Task: estimate the r2SCAN+rVV10 result for In2Se3 [P-3m1].
Answer: percent change in lattice parameter a per 1% change in volume 0.14 and axial strain ε_c (%) at a volume strain of 1% 0.72

Q: What does r2SCAN meta-GGA give for CaCO3-IIIb?
A: The percent change in lattice parameter a per 1% change in volume is 0.31, the percentage b-axis strain at 1% volumetric strain is 0.15 and the axial strain ε_c (%) at a volume strain of 1% is 0.27.

Q: What does r2SCAN meta-GGA give for Ni2GeSi [Pmc21]?
A: The percent change in lattice parameter a per 1% change in volume is 0.30, the percentage b-axis strain at 1% volumetric strain is 0.43 and the axial strain ε_c (%) at a volume strain of 1% is 0.26.

Q: What does r2SCAN meta-GGA give for beta-Nb2C?
A: The percent change in lattice parameter a per 1% change in volume is 0.33 and the axial strain ε_c (%) at a volume strain of 1% is 0.34.

Task: estimate the r2SCAN+U result for Ruddlesden-Popper Fe2Sr3O6.
Answer: percent change in lattice parameter a per 1% change in volume 0.31 and axial strain ε_c (%) at a volume strain of 1% 0.39

Task: estimate the r2SCAN meta-GGA result for K2LiAlH6 [R-3m].
Answer: percent change in lattice parameter a per 1% change in volume 0.34 and axial strain ε_c (%) at a volume strain of 1% 0.33